formula; space group; case; functional; result
Mn₆Fe₇; R-3m, rhombohedral; -; r2SCAN+DMFT at 600 K with a fixed double counting, paramagnetic, with an assumed rate for phonons; "resistivity at 600 K by DMFT 112 μΩ cm; paramagnet's Seebeck coefficient at 600 K by DMFT -6 μV/K"
InSe₃; P1, triclinic; hole carriers; HSE06 + spin-orbit coupling; "Seebeck coefficient at 600 K (doping 1e+18 per cm³) 682 μV/K; Seebeck coefficient at 600 K (doping 1e+19 per cm³) 484 μV/K; Seebeck coefficient at 600 K (doping 1e+20 per cm³) 287 μV/K; Seebeck coefficient at 600 K (doping 1e+21 per cm³) 93 μV/K"
LaAg3Zn; Cm; -; PBEsol; "lowest optical phonon at the zone centre (negative if imaginary) 31.23 cm⁻¹; electron-phonon coupling constant λ 0.542; electrons' mean free path at 300 K 4.664 nm"
Ti₅Cu₆Al; Immm, orthorhombic; +0.8% biaxial strain in the (010) plane; HSE06; "density of states within about 0.4 eV of the Fermi level 0.453 states/eV per atom; spin polarisation near the Fermi level -3.11 %; largest spin moment on one atom 1.113 μB"